Computed values

When Y<sub>2</sub>AuIn<sub>8</sub> (space group P4/mmm) is calculated with r2SCAN meta-GGA, the imaginary dielectric function ε<sub>2</sub> (interband only) at 3 eV is 12 and the imaginary dielectric function ε<sub>2</sub> (interband only) at 5 eV is 4.4.
We ran r2SCAN meta-GGA on Sc<sub>3</sub>TiN<sub>4</sub> (space group Cmmm) and found that its imaginary dielectric function ε<sub>2</sub> (interband only) at 0.5 eV is 1.1, its imaginary dielectric function ε<sub>2</sub> (interband only) at 0.75 eV is 0.38, its imaginary dielectric function ε<sub>2</sub> (interband only) at 1 eV is 1.8, its imaginary dielectric function ε<sub>2</sub> (interband only) at 1.25 eV is 1.1, its imaginary dielectric function ε<sub>2</sub> (interband only) at 1.5 eV is 0.74 and its imaginary dielectric function ε<sub>2</sub> (interband only) at 2 eV is 0.55.
When alpha-NaHg is calculated with r2SCAN meta-GGA, the imaginary dielectric function ε<sub>2</sub> (interband only) at 0.5 eV is 91, the imaginary dielectric function ε<sub>2</sub> (interband only) at 0.75 eV is 50, the imaginary dielectric function ε<sub>2</sub> (interband only) at 1 eV is 16, the imaginary dielectric function ε<sub>2</sub> (interband only) at 1.25 eV is 8.2, the imaginary dielectric function ε<sub>2</sub> (interband only) at 1.5 eV is 6.8 and the imaginary dielectric function ε<sub>2</sub> (interband only) at 2 eV is 2.7.
We ran r2SCAN meta-GGA on Ti<sub>2</sub>Ni<sub>2</sub>SnSb (space group I-42d) and found that its imaginary dielectric function ε<sub>2</sub> (interband only) at 3 eV is 15 and its imaginary dielectric function ε<sub>2</sub> (interband only) at 5 eV is 7.6.
We ran r2SCAN meta-GGA on C15b YbCu<sub>4</sub>In and found that its imaginary dielectric function ε<sub>2</sub> (interband only) at 3 eV is 12 and its imaginary dielectric function ε<sub>2</sub> (interband only) at 5 eV is 4.7.
When B1 lanthanum monotelluride is calculated with r2SCAN+rVV10, the imaginary dielectric function ε<sub>2</sub> (interband only) at 0.5 eV is 5.0, the imaginary dielectric function ε<sub>2</sub> (interband only) at 0.75 eV is 2.3, the imaginary dielectric function ε<sub>2</sub> (interband only) at 1 eV is 2.1, the imaginary dielectric function ε<sub>2</sub> (interband only) at 1.25 eV is 2.7, the imaginary dielectric function ε<sub>2</sub> (interband only) at 1.5 eV is 2.5 and the imaginary dielectric function ε<sub>2</sub> (interband only) at 2 eV is 4.1.
We ran r2SCAN meta-GGA on HfRhGe (space group P-62m) and found that its imaginary dielectric function ε<sub>2</sub> (interband only) at 3 eV is 18 and its imaginary dielectric function ε<sub>2</sub> (interband only) at 5 eV is 10.
We ran r2SCAN meta-GGA on Hf<sub>2</sub>TiZn<sub>3</sub> (space group P4/mmm) and found that its imaginary dielectric function ε<sub>2</sub> (interband only) at 0.5 eV is 45, its imaginary dielectric function ε<sub>2</sub> (interband only) at 0.75 eV is 36, its imaginary dielectric function ε<sub>2</sub> (interband only) at 1 eV is 30, its imaginary dielectric function ε<sub>2</sub> (interband only) at 1.25 eV is 25, its imaginary dielectric function ε<sub>2</sub> (interband only) at 1.5 eV is 33 and its imaginary dielectric function ε<sub>2</sub> (interband only) at 2 eV is 25.
When Mg<sub>3</sub>Ir<sub>3</sub>Si<sub>8</sub> (space group F-43m) is calculated with r2SCAN meta-GGA, the imaginary dielectric function ε<sub>2</sub> (interband only) at 3 eV is 14 and the imaginary dielectric function ε<sub>2</sub> (interband only) at 5 eV is 12.
When AuSn4Te2Se (space group P2/m) is calculated with r2SCAN+rVV10, the imaginary dielectric function ε<sub>2</sub> (interband only) at 0.5 eV is 67, the imaginary dielectric function ε<sub>2</sub> (interband only) at 0.75 eV is 47, the imaginary dielectric function ε<sub>2</sub> (interband only) at 1 eV is 47, the imaginary dielectric function ε<sub>2</sub> (interband only) at 1.25 eV is 43, the imaginary dielectric function ε<sub>2</sub> (interband only) at 1.5 eV is 37 and the imaginary dielectric function ε<sub>2</sub> (interband only) at 2 eV is 30.
We ran r2SCAN meta-GGA on ordered Ti<sub>2</sub>Se<sub>2.5</sub>S<sub>0.5</sub> (space group C2/m) and found that its imaginary dielectric function ε<sub>2</sub> (interband only) at 0.5 eV is 8.7, its imaginary dielectric function ε<sub>2</sub> (interband only) at 0.75 eV is 14, its imaginary dielectric function ε<sub>2</sub> (interband only) at 1 eV is 33, its imaginary dielectric function ε<sub>2</sub> (interband only) at 1.25 eV is 34, its imaginary dielectric function ε<sub>2</sub> (interband only) at 1.5 eV is 22 and its imaginary dielectric function ε<sub>2</sub> (interband only) at 2 eV is 13.
We ran r2SCAN meta-GGA on Sc<sub>5</sub>RhCu<sub>4</sub> (space group P4/mmm) and found that its imaginary dielectric function ε<sub>2</sub> (interband only) at 3 eV is 7.8 and its imaginary dielectric function ε<sub>2</sub> (interband only) at 5 eV is 9.0.
We ran r2SCAN meta-GGA on LaCu<sub>2</sub>Zn (space group Pnma) and found that its imaginary dielectric function ε<sub>2</sub> (interband only) at 0.5 eV is 65, its imaginary dielectric function ε<sub>2</sub> (interband only) at 0.75 eV is 54, its imaginary dielectric function ε<sub>2</sub> (interband only) at 1 eV is 40, its imaginary dielectric function ε<sub>2</sub> (interband only) at 1.25 eV is 29, its imaginary dielectric function ε<sub>2</sub> (interband only) at 1.5 eV is 23 and its imaginary dielectric function ε<sub>2</sub> (interband only) at 2 eV is 21.
We ran r2SCAN meta-GGA on Ba<sub>3</sub>Zn<sub>4</sub>In<sub>2</sub> (space group C2/m) and found that its imaginary dielectric function ε<sub>2</sub> (interband only) at 0.5 eV is 61, its imaginary dielectric function ε<sub>2</sub> (interband only) at 0.75 eV is 41, its imaginary dielectric function ε<sub>2</sub> (interband only) at 1 eV is 36, its imaginary dielectric function ε<sub>2</sub> (interband only) at 1.25 eV is 29, its imaginary dielectric function ε<sub>2</sub> (interband only) at 1.5 eV is 22 and its imaginary dielectric function ε<sub>2</sub> (interband only) at 2 eV is 12.
When Y<sub>2</sub>Pd<sub>4</sub>ZnSi<sub>3</sub> (space group P-4m2) is calculated with r2SCAN meta-GGA, the imaginary dielectric function ε<sub>2</sub> (interband only) at 3 eV is 6.6 and the imaginary dielectric function ε<sub>2</sub> (interband only) at 5 eV is 7.1.
We ran r2SCAN meta-GGA on ordered Hf<sub>0.25</sub>Ti<sub>0.75</sub> (space group P6<sub>3</sub>/mmc) and found that its imaginary dielectric function ε<sub>2</sub> (interband only) at 0.5 eV is 32, its imaginary dielectric function ε<sub>2</sub> (interband only) at 0.75 eV is 49, its imaginary dielectric function ε<sub>2</sub> (interband only) at 1 eV is 40, its imaginary dielectric function ε<sub>2</sub> (interband only) at 1.25 eV is 34, its imaginary dielectric function ε<sub>2</sub> (interband only) at 1.5 eV is 32 and its imaginary dielectric function ε<sub>2</sub> (interband only) at 2 eV is 27.